Calculated properties

1. GaAlZn2Ag2Te6 (space group P1): hybrid DFT (HSE06) unit cell volume (12 atoms) 363.5 Å³
2. manganese palladium germanide (MnPdGe) (space group Pnma): DFT (r2SCAN) unit cell volume (Z = 4) 185.5 Å³
3. Ba(IO3)2·H2O (space group C2/c): BLYP unit cell volume 815.0 Å³, number of formula units Z 4, volume per atom 16.98 Å³
4. chromium molybdenum germanide (CrMo5Ge2) (space group P-4m2): DFT (r2SCAN) unit cell volume 116.6 Å³, number of formula units Z 1
5. LaIrPd intermetallic (space group Imma): HISS+SOC unit cell volume (12 atoms) 231.9 Å³
6. VCr2 intermetallic (space group C2/m): hybrid DFT (HSE06) unit cell volume (12 atoms) 140.0 Å³, volume per atom 11.67 Å³
7. hafnium ruthenium germanide (HfRu2Ge) (space group Fm-3m): SevenNet-0 (machine-learned potential) unit cell volume (Z = 4) 245.6 Å³
8. HfAg5 (space group C2/m): DFT (r2SCAN) unit cell volume 215.0 Å³, number of atoms in the cell 12